Calculated properties

formula & space group & functional & remark & bulk over shear modulus & longitudinal sound speed [km/s] & transverse sound speed [km/s] & mean sound speed [km/s] & Debye temperature [K] & minimum lattice thermal conductivity [W/(m K)] \\
\hline
wolframite-type InNbO$_4$ & - & r2SCAN & - & 2.68 & 6.62 & 3.31 & 3.71 & 481 & 1.4 \\
Nb$_6$Mo$_5$Al & Immm, no. 71 & r2SCAN & metallic, and in good metals electrons carry most of the heat & 2.67 & 5.98 & 2.99 & 3.35 & 390 & 1.0 \\
SrLa$_4$As$_5$ & Immm, no. 71 & r²SCAN+rVV10 & metallic, and in good metals electrons carry most of the heat & 2.09 & 4.31 & 2.33 & 2.60 & 250 & 0.52 \\
Hf$_6$RhIn$_2$ & P$\bar{6}$2m, no. 189 & r2SCAN & metallic, and in good metals electrons carry most of the heat & 2.17 & 4.00 & 2.14 & 2.39 & 257 & 0.60 \\
Ba2Pd4AuGe3 & P-4m2 & r2SCAN & metallic, and in good metals electrons carry most of the heat & 4.53 & 3.61 & 1.49 & 1.69 & 181 & 0.48 \\
ScNbPt2Sn2 & Pmn21 & r2SCAN & - & 2.18 & 4.77 & 2.55 & 2.85 & 308 & 0.73 \\
C$_{20}$H$_{20}$Cl$_2$N$_4$PtS$_4$ & P$\bar{1}$, no. 2 & r²SCAN+rVV10 & - & 2.88 & 2.99 & 1.45 & 1.63 & 215 & 0.64 \\
Ti$_2$IrGa$_3$ & P6$_3$/mmc, no. 194 & r2SCAN & metallic, and in good metals electrons carry most of the heat & 2.21 & 5.06 & 2.69 & 3.01 & 359 & 0.94 \\
Sc5TiAl4 & P4/mmm & r2SCAN & metallic, and in good metals electrons carry most of the heat & 1.77 & 6.62 & 3.75 & 4.17 & 461 & 1.1 \\
Sr$_2$SnS$_3$ & Immm, no. 71 & r²SCAN+rVV10 & - & 1.78 & 4.91 & 2.78 & 3.09 & 309 & 0.66 \\
Sc$_2$GeSi & P2$_1$/m, no. 11 & r2SCAN & metallic, and in good metals electrons carry most of the heat & 1.43 & 6.80 & 4.09 & 4.52 & 508 & 1.2 \\
AgHg$_2$AlSe$_4$ & I$\bar{4}$2m, no. 121 & r²SCAN+rVV10 & - & 3.99 & 3.36 & 1.46 & 1.65 & 164 & 0.39 \\